Calculated properties

RuNi$_2$Al$_3$ in P4/mmm
functional: DFT-LDA
volume of the conventional unit cell (Z = 1): 71.83 Å³

delta-ZrH2 in Fm-3m
functional: rev-vdW-DF2
volume of the conventional unit cell (12 atoms): 109.3 Å³
volume per atom: 9.112 Å³

BaAuScTe$_3$ in Cmcm
functional: r2SCAN meta-GGA
volume of the conventional unit cell: 737.0 Å³
number of atoms in the cell: 24

KTlGe in P-6m2
functional: PBEsol+D3(BJ)
volume of the conventional unit cell (Z = 1): 92.08 Å³

tungsten(IV) selenide in P$\bar{6}$m2
functional: r2SCAN+rVV10
volume of the conventional unit cell: 250.3 Å³
number of formula units Z: 4
volume per atom: 20.86 Å³

Hf4NiGaN2 in P-6m2
functional: r2SCAN meta-GGA
volume of the conventional unit cell: 117.9 Å³
number of formula units Z: 1

Sr$_2$PtAu$_3$Ge$_4$ in P$\bar{4}$m2
functional: r2SCAN meta-GGA
volume of the conventional unit cell: 211.1 Å³
number of atoms in the cell: 10

In3GaSe3S in P3m1
functional: SevenNet-l3i5+D3(BJ) (machine-learned potential)
volume of the conventional unit cell: 221.5 Å³
number of formula units Z: 1

barium digermanide in P6/mmm
functional: r2SCAN+rVV10
volume of the conventional unit cell: 83.55 Å³
number of atoms in the cell: 3
volume per atom: 27.85 Å³

TiTaAl6 in C2/m
functional: MACE-MPA-0 (machine-learned potential)
volume of the conventional unit cell (Z = 2): 246.4 Å³

Ga$_3$AlAsSb$_3$ in Pmm2
functional: SevenNet-0 (machine-learned potential)
volume of the conventional unit cell: 226.3 Å³
number of formula units Z: 1
volume per atom: 28.28 Å³

Mg$_8$Be$_7$GeTe$_{16}$ in I$\bar{4}$
functional: HSEsol
volume of the conventional unit cell (Z = 2): 1782 Å³